DFT results

Q: What does r2SCAN give for SrEuSe4 [P4/nbm]?
A: The cell volume V is 323.9 Å³ and the number of formula units Z is 2.

Task: estimate the LDA result for bcc iron.
Answer: unit cell volume (2 atoms) 20.94 Å³ and volume per atom 10.47 Å³

Q: What does optB86b-vdW give for NbTaGe [Fmmm]?
A: The unit cell volume is 403.7 Å³, the number of atoms in the cell is 24 and the volume per atom is 16.82 Å³.

Q: What does r2SCAN give for Y6SnP3S2 [C2/m]?
A: The unit cell volume is 565.4 Å³, the number of formula units Z is 2 and the volume per atom is 23.56 Å³.